First-principles data

r2SCAN predicts that Ge2 Mg3 O8 Zn1 (R-3m) has a volume per atom of 10 A^3/atom.